Computed values

We ran HSE on Cu2CdSiS2Se2 (C2) and found that its calculated widest DOS gap near the Fermi level E_F is 1.880 eV and its calculated E_gap (HOMO-LUMO) is 1.880 eV. When a Sb_Zn center in BaSrZnAs2 (#36) (1 in every 6 substituted) is calculated with SCAN+rVV10, the calculated widest DOS gap near the Fermi level E_F is 0.561 eV and the calculated E_gap (HOMO-LUMO) is 0.000 eV.